DFT-HSE06 gives the (10-10) surface of BaGe4O9 (P321) (ending in O over O and BaGe2O, from the bulk band edges) a surface electron affinity (EA) of 4.00 eV.
HSE06+D3 gives a sheet of Hf3TiS2Se6 (C2) (2 layers) a surface electron affinity (EA) of 5.16 eV.
r2SCAN+U gives a (001)-oriented Ca2 Fe1 Mn1 O5 surface (Pnma) (terminated by 2 O over O, from the bulk band edges) a surface electron affinity (EA) of 4.14 eV.
DFT-r2SCAN gives a (101)-oriented Ba1 Be2 N2 surface (I4/mcm) (slab thickness = 7.0 Å) a surface electron affinity (EA) of 1.51 eV.
DFT-r2SCAN predicts that a (112̄0) slab of Br6 Ge1 Tl1 Y1 (~14 Å thick, indexed on the ordered crystal's axes, outermost Br replaced by Cl) has an electron affinity (EA) of 2.94 eV.
DFT-HSE06 predicts that a (010)-oriented Ag2 Ge1 Hg1 S1 Te3 surface (Cm) (terminated by Te over Ag, from the bulk band edges) has a surface electron affinity (EA) of 5.02 eV.
DFT-HSE06 predicts that a (110)-oriented Ag2 Al2 S3 Se1 surface (C2) (terminated by Se over Al, from the bulk band edges) has a surface electron affinity (EA) of 3.84 eV.
DFT-HSE06 predicts that a (101̄)-oriented brannerite-type MnV₂O₆ surface (terminated by O over O and VO, from the bulk band edges) has a surface electron affinity (EA) of 4.74 eV.
DFT-PBEsol gives a (112̄0)-oriented Ba1 F6 Si1 surface (R3̄m) (slab thickness = 7.2 Å) a surface electron affinity (EA) of 1.58 eV.
DFT-r2SCAN gives a (011̄5)-oriented palmierite-type Sr₃V₂O₈ surface (terminated by O over 2 O, from the bulk band edges) a surface electron affinity (EA) of 2.71 eV.
DFT-HSE06 gives a (101̄)-oriented Co2 F8 Mg1 Sr1 surface (P2/m) (terminated by F over F and 2 F, from the bulk band edges) a surface electron affinity (EA) of 2.09 eV.
HISS gives S substituting for Se in a sheet of TeSe2 (1 in 24) an electron affinity (EA) of 5.16 eV.
DFT-r2SCAN gives a (110) slab of Cd1 Sb2 Sn1 (around 14 angstroms thick, outermost antimony swapped out for bismuth) an electron affinity (EA) of 4.24 eV.
r2SCAN+U predicts that a (310)-oriented F6 Li3 Ti1 surface (C2/c) (terminated by Li over Li₂F₃, 3 F, Li and LiF₂, from the bulk band edges) has a surface electron affinity (EA) of 2.68 eV.
rMGGAC gives a (010) slab of F1 Tl1 (around 9 angstroms thick, outermost thallium swapped out for potassium) an electron affinity (EA) of 0.82 eV.
DFT-r2SCAN gives the (010) surface of BeAlSiO4(OH) (P21/c) (ending in BeOH over O, from the bulk band edges) a surface electron affinity (EA) of 1.00 eV.